Computed values

compound & symmetry & functional & unit cell volume [Å³] & number of atoms in the cell & volume per atom [Å³] \\
\hline
Ga2AlP2As & P-3m1 & GFN1-xTB (tight binding) & 109.9 & 6 & 18.31 \\